Simulation summary

When Mg2Zn3O5 (space group Imm2) is calculated with rigid-ion Morse (force field), the unit cell volume is 236.8 Å³ and the number of formula units Z is 2.

When Ti2MnPt2CuSn2 (space group P-4m2) is calculated with DFT-r2SCAN (remark: doubtful), the conventional cell volume (8 atoms) is 129.8 Å³.

When Ce2S2Te (space group P-3m1) is calculated with DFT-r2SCAN, the unit cell volume (5 atoms) is 146.3 Å³ and the volume per atom is 29.26 Å³.

When rhombohedral KNbO3 (space group R3m) is calculated with r²SCAN+rVV10, the unit cell volume (hexagonal axes, Z = 3) is 193.0 Å³.